PBEsol predicts that ZrNi2Ge (P63/mmc) has a stiffness matrix element C33 of 287.5 GPa, a stiffness matrix element C44 of 83.02 GPa, a Poisson's ratio (Voigt–Reuss–Hill average) of 0.296, a longitudinal sound speed in the polycrystalline material of 5.929 km/s, a transverse sound velocity vt of the polycrystalline aggregate of 3.190 km/s and a Debye temperature derived from elastic moduli of 439.7 K.
r2SCAN predicts that Fe1 Pd6 Ti1 (P4/mmm, #123) has an enthalpy of formation of -0.41 eV/atom.
HSE06 gives the (101) surface of PdFeOTe (P4/nmm) (3.5 Å film) (remark: doubtful: it includes the strain energy of another functional's geometry) a specific surface energy of 0.35 J m-2.
r2SCAN+D4 predicts that GaGeTe (R-3m) has a lattice contribution to the thermal conductivity at 300 K, maximized over direction (Boltzmann equation, r2SCAN functional) of 20.57 W m-1 K-1.
PBEsol predicts that Cr4 Nb5 W1 (P4/mmm, #123) (remark: without LO-TO splitting) has a highest-frequency Γ mode without LO–TO splitting of 283 cm^-1.
r2SCAN+rVV10 predicts that amorphous Si0.69Mg0.31O1.127N0.376 (remark: a learned potential made the glass) has a volumetric mass density of 2.76 g/cm3.
PET-MAD-S 1.6 (machine-learned potential) predicts that Mg2 O3 Zn1 (I4/mmm, #139) ([110] axis strained uniaxially by -1.2%) has a volume of 9.4 Å³ per atom.
r2SCAN predicts that Li8 O6 Pt1 (R-3, #148) has a specific heat at constant volume at 298 K of 0.763 J/(g K).
linear response in r2SCAN predicts that Ba1 Cu2 Rh1 (R3m, #160) has an e-ph coupling parameter λ from the r²SCAN meta-GGA of 0.21.
r2SCAN+rVV10 predicts that rhombohedral Bi2Te3(0001) grown on orthorhombic ZnGeN2(010) has an ideal work of separation (W_sep) of 0.42 J m-2, a minimum distance across the interface d_min of 2.83 Å and an interface dipole of -0.71 eV.
r2SCAN + SOC predicts that KS2AtO8 (C2/m) has a r2SCAN band gap with spin-orbit coupling of 3.01 eV.
HSE06 + SOC predicts that electron transport in Pd1 S6 Ta2 (C2/m, #12) has an absolute Seebeck coefficient S(T = 300 K) at doping level N = 1e+18 cm⁻³ of -585 μV/K, an absolute Seebeck coefficient S(T = 300 K) at doping level N = 1e+19 cm⁻³ of -410 μV/K, an absolute Seebeck coefficient S(T = 300 K) at doping level N = 1e+20 cm⁻³ of -212 μV/K and an absolute Seebeck coefficient S(T = 300 K) at doping level N = 1e+21 cm⁻³ of -38 μV/K.
r2SCAN gives Nd4 O4 Se3 (Amm2, #38) an average Bader charge of Nd of 2.10 e, an average Bader charge of O of -1.40 e and an average Bader charge of Se of -0.94 e.
r2SCAN+U predicts that Ni4 O8 Sr1 (R-3m, #166) has a n(Ni 3d) per atom summed over filled states of 8.0, a DOS-weighted average of E − E_VBM over occupied Ni 3d states of -4.11 eV, a n(O 2p) per atom summed over filled states of 4.9 and a DOS-weighted average of E − E_VBM over occupied O 2p states of -3.79 eV.
r2SCAN gives Ca1 Hf5 Pd1 (P4/nmm, #129) an enthalpy of formation of -0.12 eV/atom.
HSE06 predicts that YSnOSe2 (P4/nmm) has a theoretical band gap in the presence of spin-orbit coupling of 0.00 eV.
r2SCAN+rVV10 predicts that Cs2Bi2ZnS5 (Pnma) has a bulk modulus of 35 GPa.
HSE06 predicts that Br6 Cs2 La1 Rb1 (P21/c, #14) has a theoretical E_gap of 5.86 eV.
r2SCAN predicts that F6 Mg1 Ru1 (R-3, #148) (remark: the magnetic order is undecided) has a largest atom-resolved magnetic moment of 1.19 μB, a magnetization of 0.00 T and an energy advantage of parallel spin alignment over the best alternative arrangement of 0.0 meV per magnetic atom.
r2SCAN+U predicts that Co3 O6 Ta1 (R3, #146) has a volume of 10.3 Å³ per atom.
r2SCAN+U gives O6 Pu1 Sr2 V1 (P21/c, #14) a magnetization of 0.43 T.
r2SCAN+rVV10 gives Y6PTe3S2 (C2/m) a stiffness coefficient c44 of 63.7 GPa, a stiffness coefficient c55 of 63.3 GPa, a stiffness coefficient c66 of 50.4 GPa, a stiffness coefficient c15 of -24.1 GPa, a stiffness coefficient c25 of 24.0 GPa and a stiffness coefficient c35 of 0.2 GPa.
r2SCAN gives YHfPt4Ga2 (P-6m2) a n(Ga 4s) per atom summed over filled states of 1.2, a gallium 4s band centre (filled states only, Fermi level at zero) of -7.22 eV, a n(Ga 4p) per atom summed over filled states of 2.3 and a gallium 4p band centre (filled states only, Fermi level at zero) of -3.68 eV.
r2SCAN+rVV10 shifted to the HSE06 gap predicts that Br2 O1 Pu1 (Immm, #71) has a theoretical energy difference ΔE (absorption onset minus band gap) of 0.64 eV, a photon energy at which the direct absorption coefficient reaches 10 μm⁻¹ of 3.14 eV, a linear absorption coefficient (direct transitions, 589 nm) of 0.00 per μm and a η_max of an ideal 0.5 μm thick solar cell (direct transitions only) of 5.3 %.